DFT results

[DFT (r2SCAN)] CuAuAl2O4 (P-6m2), at 300 K: κL ∥ a (within one 100 nm grain) = 26 W/m-K, grain-interior phonon thermal conductivity parallel to b at 100 nm grain size = 26 W/m-K, κL along c in a single 100 nm grain = 8.8 W/m-K
[DFT (r2SCAN)] MnCr2Se4 (C2/m), at 600 K: κL ∥ a (within one 100 nm grain) = 1.2 W/m-K, grain-interior phonon thermal conductivity parallel to b at 100 nm grain size = 2.5 W/m-K, κL along c in a single 100 nm grain = 1.8 W/m-K
[DFT (r2SCAN)] LuSF (R-3m), T = 300 K: κL ∥ a (within one 100 nm grain) = 4.0 W/m-K, grain-interior phonon thermal conductivity parallel to b at 100 nm grain size = 4.0 W/m-K, κL along c in a single 100 nm grain = 3.4 W/m-K
[r2SCAN+rVV10] Sn3Se2S2 (C2/m), T = 300 K: κL ∥ a (within one 100 nm grain) = 0.98 W/m-K, grain-interior phonon thermal conductivity parallel to b at 100 nm grain size = 3.4 W/m-K, κL along c in a single 100 nm grain = 0.77 W/m-K
[DFT (r2SCAN)] Ca4SbPO (I4mm), T = 300 K: κL ∥ a (within one 100 nm grain) = 2.2 W/m-K, grain-interior phonon thermal conductivity parallel to b at 100 nm grain size = 2.2 W/m-K, κL along c in a single 100 nm grain = 1.5 W/m-K
[r2SCAN+U] Ca3Mo2O7 (Cc), T = 300 K: κL ∥ a (within one 100 nm grain) = 2.8 W/m-K, grain-interior phonon thermal conductivity parallel to b at 100 nm grain size = 3.6 W/m-K, κL along c in a single 100 nm grain = 4.0 W/m-K
[r2SCAN+U] NiCrF6 (R-3), T = 300 K: κL ∥ a (within one 100 nm grain) = 5.1 W/m-K, grain-interior phonon thermal conductivity parallel to b at 100 nm grain size = 5.1 W/m-K, κL along c in a single 100 nm grain = 6.9 W/m-K
[DFT (r2SCAN)] Sr3Lu4O9 (R3), T = 600 K: κL ∥ a (within one 100 nm grain) = 1.8 W/m-K, grain-interior phonon thermal conductivity parallel to b at 100 nm grain size = 1.8 W/m-K, κL along c in a single 100 nm grain = 1.8 W/m-K
[r2SCAN+U] iron(III) arsenate (P-1), T = 300 K: κL ∥ a (within one 100 nm grain) = 4.7 W/m-K, grain-interior phonon thermal conductivity parallel to b at 100 nm grain size = 4.9 W/m-K, κL along c in a single 100 nm grain = 7.4 W/m-K
[DFT (r2SCAN)] Ba3Ga(BO3)3 (R-3), T = 600 K: κL ∥ a (within one 100 nm grain) = 1.3 W/m-K, grain-interior phonon thermal conductivity parallel to b at 100 nm grain size = 1.3 W/m-K, κL along c in a single 100 nm grain = 1.7 W/m-K
[DFT (r2SCAN)] dilithium tungstate-I, T = 600 K: κL ∥ a (within one 100 nm grain) = 1.4 W/m-K, grain-interior phonon thermal conductivity parallel to b at 100 nm grain size = 1.4 W/m-K, κL along c in a single 100 nm grain = 1.8 W/m-K
[DFT (r2SCAN)] La2CuSnO6 (P21/m), at 600 K: κL ∥ a (within one 100 nm grain) = 1.7 W/m-K, grain-interior phonon thermal conductivity parallel to b at 100 nm grain size = 1.9 W/m-K, κL along c in a single 100 nm grain = 1.1 W/m-K
[DFT (r2SCAN)] AuScS2 (R-3m), at 600 K: κL ∥ a (within one 100 nm grain) = 2.5 W/m-K, grain-interior phonon thermal conductivity parallel to b at 100 nm grain size = 2.5 W/m-K, κL along c in a single 100 nm grain = 3.3 W/m-K
[DFT (r2SCAN)] V3S4 (P63/m), at 300 K: κL ∥ a (within one 100 nm grain) = 2.5 W/m-K, grain-interior phonon thermal conductivity parallel to b at 100 nm grain size = 2.5 W/m-K, κL along c in a single 100 nm grain = 6.2 W/m-K
[r2SCAN+rVV10] InTeBr (P21/c), T = 300 K: κL ∥ a (within one 100 nm grain) = 0.38 W/m-K, grain-interior phonon thermal conductivity parallel to b at 100 nm grain size = 0.69 W/m-K, κL along c in a single 100 nm grain = 0.71 W/m-K
[DFT (r2SCAN)] CaPdTeO6 (P-31c), T = 300 K: κL ∥ a (within one 100 nm grain) = 11 W/m-K, grain-interior phonon thermal conductivity parallel to b at 100 nm grain size = 11 W/m-K, κL along c in a single 100 nm grain = 3.4 W/m-K
[r2SCAN+U] Al2V2O7 (C2/c), at 600 K: κL ∥ a (within one 100 nm grain) = 3.0 W/m-K, grain-interior phonon thermal conductivity parallel to b at 100 nm grain size = 2.8 W/m-K, κL along c in a single 100 nm grain = 2.7 W/m-K
[r2SCAN+rVV10] WO2F2 (Cmcm), at 300 K: κL ∥ a (within one 100 nm grain) = 8.3 W/m-K, grain-interior phonon thermal conductivity parallel to b at 100 nm grain size = 8.1 W/m-K, κL along c in a single 100 nm grain = 1.3 W/m-K
[DFT (r2SCAN)] NaDyS2 (R-3m), at 300 K: κL ∥ a (within one 100 nm grain) = 4.0 W/m-K, grain-interior phonon thermal conductivity parallel to b at 100 nm grain size = 4.0 W/m-K, κL along c in a single 100 nm grain = 1.1 W/m-K
[DFT (r2SCAN)] Mg2CdO3 (P-3m1), at 300 K: κL ∥ a (within one 100 nm grain) = 9.1 W/m-K, grain-interior phonon thermal conductivity parallel to b at 100 nm grain size = 9.1 W/m-K, κL along c in a single 100 nm grain = 3.7 W/m-K
[r2SCAN+U] In2CrF6 (P-1), T = 300 K: κL ∥ a (within one 100 nm grain) = 1.4 W/m-K, grain-interior phonon thermal conductivity parallel to b at 100 nm grain size = 1.3 W/m-K, κL along c in a single 100 nm grain = 1.5 W/m-K
[r2SCAN+rVV10] ScAlSe3 (Pnma), T = 300 K: κL ∥ a (within one 100 nm grain) = 1.8 W/m-K, grain-interior phonon thermal conductivity parallel to b at 100 nm grain size = 8.7 W/m-K, κL along c in a single 100 nm grain = 1.8 W/m-K
[DFT (r2SCAN)] Ca2CuAlO5 (Ima2), T = 300 K: κL ∥ a (within one 100 nm grain) = 2.6 W/m-K, grain-interior phonon thermal conductivity parallel to b at 100 nm grain size = 3.6 W/m-K, κL along c in a single 100 nm grain = 3.9 W/m-K
[DFT (r2SCAN)] BiGaO3 (Pmc21), T = 300 K: κL ∥ a (within one 100 nm grain) = 3.5 W/m-K, grain-interior phonon thermal conductivity parallel to b at 100 nm grain size = 1.7 W/m-K, κL along c in a single 100 nm grain = 1.5 W/m-K